With Boltzmann equation in PET-MAD, on a structure that the potential relaxed and DFT didn't, with Lu's mass set to 138.9, we obtain for LaLuSc2O6 (space group Pmc21) (temperature: 300, mass of: Lu, mass: 138.9) a lattice thermal conductivity along the most conductive direction at 300 K from the Boltzmann transport equation (machine-learned potential, atomic mass of one element changed) of 2.32 W/m·K, a smallest principal value of the MLIP-based BTE lattice thermal conductivity tensor at 300 K with the mass of one element artificially altered of 1.58 W/m·K, a κ_lat anisotropy (max/min) at 300 K from the phonon BTE using an ML potential, with mass substitution on one element of 1.47 and an average isotopically pure lattice thermal conductivity at 300 K (BTE, machine-learning potential, atomic mass of one element changed) of 1.90 W/m·K.